## WNa6O6 (space group R-3, rhombohedral)
r2SCAN results
vibrational free energy F_vib at T = 50 K: 58 meV atom⁻¹
vibrational free energy F_vib at T = 100 K: 56 meV atom⁻¹
vibrational free energy F_vib at T = 200 K: 47 meV atom⁻¹
vibrational free energy F_vib at T = 298 K: 29 meV atom⁻¹
vibrational free energy F_vib at T = 600 K: -63 meV atom⁻¹
vibrational free energy F_vib at T = 1000 K: -241 meV atom⁻¹

## IrRuO4 (space group Cmmm, orthorhombic)
r2SCAN results
vibrational free energy F_vib at T = 50 K: 81 meV atom⁻¹
vibrational free energy F_vib at T = 100 K: 80 meV atom⁻¹
vibrational free energy F_vib at T = 200 K: 74 meV atom⁻¹
vibrational free energy F_vib at T = 298 K: 62 meV atom⁻¹
vibrational free energy F_vib at T = 600 K: -7 meV atom⁻¹
vibrational free energy F_vib at T = 1000 K: -153 meV atom⁻¹

## MoNbCa2O6 (space group P2_1/c, monoclinic)
r²SCAN+U results
vibrational free energy F_vib at T = 50 K: 63 meV atom⁻¹
vibrational free energy F_vib at T = 100 K: 62 meV atom⁻¹
vibrational free energy F_vib at T = 200 K: 53 meV atom⁻¹
vibrational free energy F_vib at T = 298 K: 37 meV atom⁻¹
vibrational free energy F_vib at T = 600 K: -50 meV atom⁻¹
vibrational free energy F_vib at T = 1000 K: -220 meV atom⁻¹

## MnBi4S7 (space group C2/m, monoclinic)
r2SCAN results
vibrational free energy F_vib at T = 50 K: 26 meV atom⁻¹
vibrational free energy F_vib at T = 100 K: 20 meV atom⁻¹
vibrational free energy F_vib at T = 200 K: -4 meV atom⁻¹
vibrational free energy F_vib at T = 298 K: -40 meV atom⁻¹
vibrational free energy F_vib at T = 600 K: -192 meV atom⁻¹
vibrational free energy F_vib at T = 1000 K: -453 meV atom⁻¹

## nickel(II) pyrovanadate (space group P2_1/c, monoclinic)
r²SCAN+U results
vibrational free energy F_vib at T = 50 K: 75 meV atom⁻¹
vibrational free energy F_vib at T = 100 K: 74 meV atom⁻¹
vibrational free energy F_vib at T = 200 K: 66 meV atom⁻¹
vibrational free energy F_vib at T = 298 K: 52 meV atom⁻¹
vibrational free energy F_vib at T = 600 K: -27 meV atom⁻¹
vibrational free energy F_vib at T = 1000 K: -186 meV atom⁻¹

## BeRbF3 (space group P2_12_12_1, orthorhombic)
r2SCAN results
vibrational free energy F_vib at T = 50 K: 61 meV atom⁻¹
vibrational free energy F_vib at T = 100 K: 57 meV atom⁻¹
vibrational free energy F_vib at T = 200 K: 41 meV atom⁻¹
vibrational free energy F_vib at T = 298 K: 16 meV atom⁻¹
vibrational free energy F_vib at T = 600 K: -96 meV atom⁻¹
vibrational free energy F_vib at T = 1000 K: -299 meV atom⁻¹

## ScSb3S6 (space group P2_1/m, monoclinic)
r²SCAN+rVV10 results
vibrational free energy F_vib at T = 50 K: 34 meV atom⁻¹
vibrational free energy F_vib at T = 100 K: 29 meV atom⁻¹
vibrational free energy F_vib at T = 200 K: 10 meV atom⁻¹
vibrational free energy F_vib at T = 298 K: -19 meV atom⁻¹
vibrational free energy F_vib at T = 600 K: -152 meV atom⁻¹
vibrational free energy F_vib at T = 1000 K: -387 meV atom⁻¹

## CrH2C4PO4 (space group Cmce, orthorhombic)
r²SCAN+rVV10 results
vibrational free energy F_vib at T = 50 K: 126 meV atom⁻¹
vibrational free energy F_vib at T = 100 K: 123 meV atom⁻¹
vibrational free energy F_vib at T = 200 K: 113 meV atom⁻¹
vibrational free energy F_vib at T = 298 K: 97 meV atom⁻¹
vibrational free energy F_vib at T = 600 K: 19 meV atom⁻¹
vibrational free energy F_vib at T = 1000 K: -132 meV atom⁻¹